| formula | space group | case | functional | remark | result |
|---|---|---|---|---|---|
| Fe$_{8}$Si (iron silicide) | #148 | (3$\bar{2}$$\bar{1}$2) slab | r²SCAN | - | E$_{vac}$ − E$_{F}$ 4.0 eV |
| Ca$_{3}$InN (calcium indium nitride) | #221 | - | r²SCAN | - | wavenumber of the lowest-lying optical phonon at the Brillouin zone centre (negative if imaginary) 108.5 1/cm; electronic mean free path at T = 300 K 6.660 nm |
| ordered Ge$_{0.875}$Si$_{0.125}$ | #8 | - | GFN1-xTB (tight binding) | - | average volume per atom 24 Å^3/atom |
| Sr$_{2}$Cu$_{2}$ZnO$_{2}$S$_{2}$ | #139 | (103) slab, Sr-terminated, with Cu beneath, from the bulk band edges | HSE | - | surface IP 3.6 eV |
| Co$_{2}$AlSi (cobalt aluminum silicide) | #123 | - | r²SCAN | - | log-log slope of magnetic moment versus volume 1.05; bulk modulus under hydrostatic loading 218 GPa |
| Sm-Rh-Sn compound SmRhSn | #189 | - | r²SCAN | - | elastic compliance sum S$_{11}$ + S$_{12}$ at 0 K 19.3 1/TPa; elastic compliance S$_{13}$ at 0 K -16.3 1/TPa; elastic compliance S$_{33}$ at 0 K 35.8 1/TPa |
| Na$_{3}$MgHgSbO$_{6}$ | #5 | - | HSE | - | calculated electronic band gap 2.9 eV |
| LuIr$_{3}$B$_{2}$ (lutetium iridium boride) | #191 | - | r²SCAN | - | N(E$_{F}$) 0.28 per eV per atom |
| ordered BaSe$_{0.25}$Te$_{0.75}$ | #47 | -2.4% biaxial strain in the (001) plane | r²SCANh | - | calculated lowest direct bandgap 2.358 eV |
| InGaNAs | Pmm2 | neutral In vacancy, 32-atom cell, from the pure elements | GGA-PBEsol | - | E$_{form}$ -0.1 eV |
| glassy Si$_{0.93}$Zr$_{0.07}$O$_{0.35}$N$_{1.1}$ | - | - | r²SCAN+rVV10 | a learned potential made the glass | c$_{v}$ (harmonic, 100 K) 0.171 kJ/(kg K); c$_{v}$ (harmonic, 150 K) 0.311 kJ/(kg K); c$_{v}$ (harmonic, 200 K) 0.441 kJ/(kg K); c$_{v}$ (harmonic, 250 K) 0.554 kJ/(kg K); c$_{v}$ (harmonic, 300 K) 0.650 kJ/(kg K); c$_{v}$ (harmonic, 400 K) 0.793 kJ/(kg K) |
| CuAgCoBr$_{4}$ (copper silver cobalt bromide) | #82 | - | SOGGA | - | wavenumber of the lowest-lying optical phonon at the Brillouin zone centre (negative if imaginary) 34.74 1/cm |
| Mn$_{5}$Cr$_{4}$O$_{12}$ (manganese chromium oxide) | #2 | - | r²SCAN+U | - | energy separation between the spin-up and spin-down valence band maxima 0.59 eV; onset of opposite-spin states above the bottom of the conduction band 1.39 eV |
| C$_{4}$H$_{7}$N$_{3}$Se$_{2}$ | #14 | - | HSE06+D3 | doubtful: the cells may differ in a second way, such as a distortion that only some of them made, so their differences needn't come from the stated change | calculated electronic band gap 1.9 eV |
| RbCr$_{5}$S$_{8}$ (rubidium chromium sulfide) | #12 | at 300 K | r²SCAN | - | 3rd-order/2nd-order force ratio in percent for thermal displacements with classical statistics 16; percentage contribution of four-phonon processes to the scattering of heat-carrying phonons 11; wave-like tunneling share of κ$_{L}$ in percent 3 |
| Sr-Rh compound Sr$_{2}$Rh | #225 | (110) slab, Sr$_{2}$Rh-terminated, with Sr$_{2}$Rh beneath | r²SCAN | - | E$_{vac}$ − E$_{F}$ 2.8 eV |
| ZrZnSb2 | P4/mmm | - | r²SCAN | - | Zn quadrupolar coupling constant C$_{Q}$ (absolute value) 19.3 MHz; maximum zinc nuclear quadrupole resonance (NQR) frequency 5.78 MHz; principal EFG component V$_{zz}$ at the Sb site 20.9 ×10²¹ V/m²; η of the EFG at Sb 0.00; Sb quadrupolar coupling constant C$_{Q}$ (absolute value) 275 MHz; maximum antimony nuclear quadrupole resonance (NQR) frequency 82.4 MHz |
| Y-Ru-Sn compound Y$_{2}$RuSn$_{2}$ | #12 | - | r²SCAN | - | principal EFG component V$_{zz}$ at the Ru site 5.94 ×10²¹ V/m²; η of the EFG at Ru 0.04; Ru quadrupolar coupling constant C$_{Q}$ (absolute value) 66.0 MHz; maximum ruthenium nuclear quadrupole resonance (NQR) frequency 19.8 MHz |
| YAl3Cl12 | P3112 | (10-10) surface, ending in 2 Cl over 2 Cl (out of YCl2), 2 Al, 2 Cl, 2 Cl, 2 Cl and Y2Cl6, from the bulk band edges | r²SCAN+rVV10 | - | surface IP 8.7 eV |
| Na$_{2}$MnP$_{2}$O$_{7}$ | #2 | (100) slab, O-terminated, with MnO beneath, from the bulk band edges | HSE | - | surface IP 5.6 eV |
| Sr4SnBi | P4/mmm | - | r²SCAN | - | perceptual lightness L* 64; a* value 1; CIELAB yellow-blue coordinate b* -7; C*$_{ab}$ 7 |
| Li2HfF6 | P-31m | - | r²SCAN | - | formation energy per atom -3.7 eV/atom |
| Cs$_{2}$PdH$_{4}$ (cesium palladium hydride) | #139 | - | mBJ | - | calculated lowest direct bandgap 3.577 eV |
| Sc-Bi compound Sc$_{3}$Bi | #139 | - | r²SCAN | - | net magnetization 0.4 Bohr magnetons per atom |